Q: What does r²SCAN+U give for ClI₂Mo (space group #63)?
A: The magnetic moment is 0.00 μB/formula unit.

Task: estimate the r2SCAN result for EuMgAg5 (space group I-4m2).
Answer: magnetic moment 7.18 μB/formula unit

Task: estimate the r2SCAN result for PdScZn (space group #63).
Answer: magnetic moment 0.00 μB/formula unit

Task: estimate the r2SCAN result for pyrite-type iron diselenide.
Answer: magnetic moment 0.00 μB/formula unit

Q: What does PBEsol+SOC give for CoMgO₃ (space group #148) (remark: other calculations of this phase find no net moment)?
A: The magnetic moment is 1.00 μB/formula unit.

Task: estimate the r²SCAN+rVV10 result for Al₂Cd₃P₈Si₃ (space group #7).
Answer: magnetic moment 0.00 μB/formula unit

Q: What does v2-sregTM give for GaMn₂Ta (space group #123)?
A: The magnetic moment is 2.59 μB/formula unit.

Task: estimate the PW91 result for AuNi₃ (space group #225) (remark: another spin order may be lower).
Answer: magnetic moment 1.56 μB/formula unit

Task: estimate the r2SCAN result for Ce₃Ni₆Si₂ (space group #229) (remark: the magnetic order is undecided).
Answer: magnetic moment 2.99 μB/formula unit

Q: What does r²SCAN+rVV10 give for Na₂PtTe₂ (space group #36)?
A: The magnetic moment is 0.00 μB/formula unit.

Task: estimate the r2SCAN result for BeN₄WZn₂ (space group #82).
Answer: magnetic moment 0.00 μB/formula unit

Q: What does r2SCAN give for IrPY (space group #109)?
A: The magnetic moment is 0.00 μB/formula unit.

Task: estimate the PBEsol result for Co₃Fe₂Mn₃ (space group #166) (remark: another spin order may be lower).
Answer: magnetic moment 14.65 μB/formula unit

Task: estimate the r2SCAN result for AuBiNa₂ (space group #63).
Answer: magnetic moment 0.00 μB/formula unit

Task: estimate the LDA+U result for F₈FeMg₂Ni (space group #71) (remark: another spin order may be lower).
Answer: magnetic moment 6.0 μB/formula unit

Q: What does PBEsol give for Fe₂Mn (space group #12) (remark: doubtful)?
A: The magnetic moment is 0.00 μB/formula unit.